DFT results

Crystal & Space group & System & Functional & Remark & Result \\
\hline
plutonium(III) iodide & Cmcm & - & r²SCAN+rVV10 & - & depth of the other spin channel's band edge below the valence band maximum 0.28 eV; onset of opposite-spin states above the bottom of the conduction band 1.76 eV \\
TaIrZn$_2$ (1 1 0) & F$\bar{4}$3m & slab thickness = 13.1 Å & rVV10 & doubtful: it includes the strain energy of another functional's geometry & surface energy per unit area 1.76 J m-2 \\
LiGeSbSe$_3$ & P3m1 & - & r²SCAN+rVV10 & - & minimum energy separation to the next conduction band for states near the CBM 0.56 eV; lightest principal electron mass 0.20 m_e; electron effective mass in the heaviest direction 2.77 m_e; energy of the lowest opposite-spin conduction state above the conduction band minimum 0.00 eV; splitting between the lowest and next conduction bands at the conduction band minimum 0.72 eV; smallest separation ΔE$_{min}$ to the next band for near-edge hole states 0.97 eV \\
Y2RuPdAl4 & Amm2 & - & r²SCAN & - & formation energy from the elements -0.73 eV per atom \\
CdIn4As4Se & R3m & Tb on Cd's site, in the growth that favours it most & r²SCAN+rVV10 with HSE06 band edges & - & E$_{form}$ (E$_F$ at midgap) 0.97 eV \\
Ba$_2$ZrGeO$_6$ & P4/mmm & - & SevenNet-0 (machine-learned potential) & - & B$_0$ 153 GPa \\
SrY$_4$GeTe$_5$ & C2/m & temperature: 300 & Boltzmann equation in PET-MAD, on a structure that the potential relaxed and DFT didn't & - & off-diagonal fraction κ$_{OD}$/κ$_L$ at 300 K (phonon Boltzmann transport, MLFF) 6.39 %; MLIP-BTE ratio of four-phonon to total scattering for heat-conducting modes at T = 300 K 13.1 %; Λ at κ$_{cum}$/κ$_L$ = 0.5 (MLP-based phonon BTE, 300 K) 15.9 nm; κ$_L$ along a at 300 K (MLIP, BTE) 2.40 W/m·K; b-axis lattice thermal conductivity at 300 K (machine-learned interatomic potential, phonon BTE) 4.22 W/m·K; lattice contribution to the c-axis thermal conductivity at 300 K from Boltzmann transport theory with a machine learning potential (MLP) 2.95 W/m·K \\
Ag$_4$ZnAl & Cmmm & - & r²SCAN & - & real part of the dielectric constant at a wavelength of 633 nm -13; ε$_2$ at 633 nm 5.2 \\
Cs$_6$AgAuSe$_2$ & P$\bar{6}$m2 & - & TM & - & formation energy from the elements -0.43 eV per atom \\
K$_3$Ce$_2$ScS$_6$ & C2/m & - & r²SCAN+rVV10 & - & effective density of states in the valence band at 300 K 1.3e+21 cm⁻³; splitting between the top valence band and the next same-spin band 0.00 eV; separation of the valence-band edges of the two spin channels 2.03 eV \\
La2SnS5 & Pbam & (010) surface, ending in half a plane of SnS over S & r²SCAN & - & surface energy per unit area 0.71 J m-2 \\
Mg$_3$CuAu$_2$ & Cmmm & - & r²SCAN & - & shear modulus 34.9 GPa; tensile modulus 92.2 GPa; Poisson's ratio ν 0.32; volumetric mass density 8.75 g/cm³; bulk modulus B 86.6 GPa; universal anisotropy index A^U 2.9 \\